Computed values

When monoclinic Fe3Ni2 in C2/m is calculated with PBEsol, the unit cell volume is 109.1 Å³, the number of formula units Z is 2 and the volume per atom is 10.91 Å³.

We ran PBEsol on fcc nickel and found that its unit cell volume is 41.58 Å³ and its number of atoms in the cell is 4.

We ran GFN1-xTB (tight binding) on rhombohedral Pd6Te in R-3m and found that its unit-cell volume (hexagonal axes, 21 atoms) is 330.5 Å³.

We ran LAK on fluorapatite (calcium fluoride phosphate) and found that its conventional cell volume (Z = 2) is 524.6 Å³ and its volume per atom is 12.49 Å³.